First-principles data

Compound  Symmetry  Theory  Absorption cross section per unit volume of a small sphere in water from 400 to 700 nm [μm²/μm³]  Absorption cross section per unit volume of a small sphere in water from 700 to 1350 nm [μm²/μm³]
Sc₂HfPd₃Ge₃  Amm2  r2SCAN  14  6.2
Ho₃Pt₄  R-3  r2SCAN  16  4.7
NiRhZnIn  F-43m  r2SCAN  24  7.1
Mg₃TiPt₁₂  P4/mmm  r2SCAN  11  3.7
Sr₂Au₂BiP  P-6m2  r²SCAN+rVV10  12  2.7
Ca₆RhPd₅  Cmmm  r2SCAN  38  4.5
Sc₂Pd₃Sn  P-3m1  r2SCAN  21  7.4
NbMo2B4  Immm  r2SCAN  17  3.1
Sr₄RhCuZn₂  P-6m2  r²SCAN+rVV10  39  8.9
La₂RhCu₃Sb₄  P-4m2  r2SCAN  17  5.7
zeta-Pu₃Ga  -  r2SCAN  13  3.5
Mg₂Ni  Fddd  r2SCAN  14  5.6
Y4Mg3Rh2  P2/m  r2SCAN  23  6.1
TbAl₂Ge₂  P-3m1  r2SCAN  11  7.6
PrAg₂Si₂  I4/mmm  r2SCAN  16  6.6
La₂IrPdP₂O₂  P-4m2  r2SCAN  11  17